{"formula": "Rh3CuAl2", "sg": "P4/mmm, no. 123", "xc": "r²SCAN", "unit cell volume [Å³]": 78.19, "number of atoms in the cell": 6, "volume per atom [Å³]": 13.03}
{"formula": "LiBaLaTeO6", "sg": "F-43m, no. 216", "xc": "GGA-PBE", "volume of the unit cell (40 atoms) [Å³]": 525.7}
{"formula": "Au2PdInSn4", "sg": "P2/m, no. 10", "xc": "GGA-PBEsol", "unit cell volume (8 atoms) [Å³]": 185.5}
{"formula": "Zr3VMoC5", "sg": "Cm", "xc": "GGA-PBEsol", "volume of the conventional unit cell (20 atoms) [Å³]": 227.0}
{"formula": "Cs2InSb", "sg": "Amm2", "xc": "HSE", "cell volume (8 atoms) [Å³]": 400.5, "volume per atom [Å³]": 50.06}
{"formula": "chalcopyrite cadmium tin phosphide", "sg": "I-42d, no. 122", "xc": "r2SCAN+rVV10", "unit cell volume [Å³]": 403.5, "number of atoms in the cell": 16, "volume per atom [Å³]": 25.22}
{"formula": "IrPd5Si3", "sg": "I-4m2", "xc": "LDA", "unit cell volume [Å³]": 264.6, "number of atoms in the cell": 18, "volume per atom [Å³]": 14.70}
{"formula": "zirconium dialuminide", "sg": "P6_222, no. 180", "xc": "PET-OMat-S (machine-learned potential)", "unit cell volume (9 atoms) [Å³]": 172.9}
{"formula": "In6P2As3Sb", "sg": "Pmm2, no. 25", "xc": "PET-OMAD-S+D3(BJ) (machine-learned potential)", "cell volume [Å³]": 327.6, "number of atoms in the cell": 12}
{"formula": "KNb2O4", "sg": "Pmmn, no. 59", "xc": "GGA-PBEsol", "unit cell volume (28 atoms) [Å³]": 400.7}
{"formula": "ZrBe13", "sg": "Fm-3c, no. 226", "xc": "r2SCAN+rVV10", "cell volume (Z = 8) [Å³]": 995.7}
{"formula": "Ca4LaMg4In", "sg": "P4/m, no. 83", "xc": "GGA-PBE", "volume of the conventional unit cell (Z = 1) [Å³]": 307.0}
{"formula": "InGaBi2", "sg": "P-4m2, no. 115", "xc": "r2SCAN+rVV10", "unit-cell volume [Å³]": 115.0, "number of formula units Z": 1, "volume per atom [Å³]": 28.74}
{"formula": "SrMgCdN2", "sg": "I4mm", "xc": "GGA-PBEsol", "unit cell volume (Z = 2) [Å³]": 170.1, "volume per atom [Å³]": 17.01}
{"formula": "Ra2SrS3", "sg": "Immm", "xc": "GGA-PBEsol", "unit cell volume (Z = 2) [Å³]": 384.3, "volume per atom [Å³]": 32.03}
{"formula": "HfNi9Si2", "sg": "P4/mmm, no. 123", "xc": "r²SCAN", "unit cell volume (12 atoms) [Å³]": 133.6, "volume per atom [Å³]": 11.13}
{"formula": "Cu4Br3Cl", "sg": "P-43m, no. 215", "xc": "PET-OMAD-S (machine-learned potential)", "cell volume V [Å³]": 167.4, "number of formula units Z": 1}
{"formula": "MnRhPd6", "sg": "P4/mmm, no. 123", "xc": "r²SCAN", "remark": "doubtful", "volume of the conventional unit cell [Å³]": 118.4, "number of atoms in the cell": 8}
{"formula": "Eu(OCN)2", "sg": "Fdd2", "xc": "r²SCAN", "cell volume (56 atoms) [Å³]": 799.7}
{"formula": "WPd", "sg": "P4/nmm, no. 129", "xc": "r²SCAN", "unit-cell volume [Å³]": 61.71, "number of formula units Z": 2}
{"formula": "Bi5Fe2O12", "sg": "C2/m, no. 12", "xc": "r2SCAN+rVV10", "cell volume [Å³]": 513.4, "number of atoms in the cell": 38, "volume per atom [Å³]": 13.51}
{"formula": "rock-salt LaN", "sg": "Fm-3m", "xc": "GGA-PBEsol", "unit cell volume [Å³]": 146.3, "number of formula units Z": 4}
{"formula": "chromia", "sg": "R32, no. 155", "xc": "HSE", "volume of the conventional unit cell (hexagonal axes, Z = 24) [Å³]": 1152}
{"formula": "YScAlN3", "sg": "C2/m, no. 12", "xc": "HSE", "unit cell volume (Z = 4) [Å³]": 273.8}